formula & symmetry & system & theory & remark & result \\
\hline
HgCdSe₂ & Pmn2₁ & - & r2SCAN+rVV10 & - & bandgap pressure coefficient α_P 30.5 meV/GPa; calculated band-gap deformation potential dE_g/d ln V -1.63 eV; calculated change in the smallest direct energy gap per unit volumetric strain -1.63 eV; B 53.4 GPa \\
Ca₂CdIBr₅ & Cm & -1.2% [010] uniaxial strain & r2SCAN+D3(BJ) & - & lowest zone-center optical phonon frequency (negative if imaginary) 32.23 cm⁻¹ \\
CoNb₃S₆ & P6₃22 & zirconium-on-niobium substitution (Zr_Nb) (site 1 of 2), 1-in-12 replacement & DFT-HSE06 & doubtful: a missing or small moment may come from starting with too little spin, or none & electronic density of states near the Fermi level (within about 0.4 eV) 0.192 states/eV per atom \\
Sr₃MgO & Pm-3m & - & r2SCAN+rVV10 & - & bulk elastic modulus 35 GPa \\
VMo₂Ge & P4₂/mmc & - & DFT-r2SCAN & - & distance between nearest vanadium atoms 2.40 angstrom; distance between nearest molybdenum atoms 2.44 angstrom; Mo–Ge nearest-neighbor distance 2.70 angstrom \\
CoTiV₄O₁₂ & C2 & - & r2SCAN+U & - & energy above the convex hull 59 meV atom⁻¹; ρ_calc 3.43 g/cc \\
LaGaSe₂ & Pmc2₁ & - & r2SCAN+rVV10 & - & Ga–Se nearest-neighbor distance 2.48 angstrom; La–Se nearest-neighbor distance 3.08 angstrom \\
C₃₂H₂₀Cl₄F₆N₄NiS₂ & P-1 & - & r2SCAN+rVV10 & - & calculated VBM–CBM gap 2.06 eV \\